Computed values

Ta2MoSi2 in P4/mbm by PET-OMat-S (machine-learned potential) => unit-cell volume 154.1 Å³, number of formula units Z 2